## Sr3MnN3 (Cmcm)
HSE06 results
total spin moment: 0.00 μB per formula unit

## LiPd2Te (Fm-3m)
r2SCAN results
total magnetic moment per formula unit: 0.00 μB

## Sr3Pt2Bi2I (P63/mmc)
r2SCAN+rVV10 results
total spin moment: 0.00 μB/formula unit

## Cr2O5 (P-1)
r2SCAN+U+rVV10 results
total spin moment: 0.00 μB per formula unit

## TaSF2 (P4/mmm)
PBE results
net magnetic moment: 0.00 μB per formula unit

## perovskite KVF3 (Pm-3m)
r2SCAN+U results
total spin moment: 0.00 μB/formula unit

## Fe3Ni2 (Immm)
LDA results
net moment per formula unit: 8.01 μB

## Mg5ZnP2N2 (I422)
r2SCAN+rVV10 results
total spin moment: 0.00 μB per formula unit

## NpRu2Ge2 (I4/mmm)
r2SCAN+SOC results
remark: other calculations of this phase find no net moment
total magnetic moment: 3.71 μB per formula unit

## tristrontium dibismuthide (R-3c)
r2SCAN+rVV10 results
net magnetic moment: 0.00 μB/formula unit

## BaRu(CN)2 (P21/m)
r2SCAN results
remark: the magnetic order is undecided
total spin moment: 0.55 μB per formula unit

## Hf2Mo3Ge (P63/mmc)
r2SCAN results
M_tot: 0.00 μB per formula unit

## FePtF6 (R-3)
r2SCAN+SOC results
total magnetic moment per formula unit: 4.00 μB

## Fe3N2 (Pnma)
MGGAC results
total spin moment: 8.67 μB/formula unit

## TaSe (R-3m)
rev-vdW-DF2 results
magnetic moment: 0.00 μB per formula unit

## L12 TiAl3 (Pm-3m)
r2SCAN results
net moment: 0.00 μB/formula unit

## Ca6MgZrIr (P4/nmm)
r2SCAN results
net moment: 0.00 μB/formula unit

## Hf2FeNiIr2Al2 (P-4m2)
r2SCAN results
total spin moment: 0.00 μB/formula unit

## Sr3Au2 (R-3)
PBEsol results
magnetic moment: 0.00 μB/formula unit

## tetragonal Mn3Ge
LDA results
remark: not the ground state
net magnetic moment: 3.31 μB/formula unit

## Ga3TeS2 (Cmcm)
HSE06 results
net magnetic moment: 0.00 μB/formula unit

## Ba2W3O10 (C2/m)
r2SCAN+U results
net magnetic moment: 0.00 μB per formula unit

## ReAuP4 (C2/m)
r2SCAN results
net magnetic moment: 0.00 μB/formula unit

## C2NF3 (Pnma)
HSE06+D3 results
total spin moment per formula unit: 0.00 μB